Calculated properties

1. Zr₃NbO₃NS₄ (P2₁, no. 4): r2SCAN unit cell volume (Z = 2) 367.2 Å³
2. Ti-Au compound TiAu₂ (I4/mmm, no. 139): RPBE unit cell volume 105.9 Å³, number of atoms in the cell 6
3. TiCO4 (Cmmm): SevenNet-0 (machine-learned potential) unit cell volume 100.6 Å³, number of formula units Z 2
4. indium aluminum nitride In₅AlN₆ (Pm, no. 6): PET-MAD-S 1.6 (machine-learned potential) unit cell volume (12 atoms) 175.5 Å³, volume per atom 14.63 Å³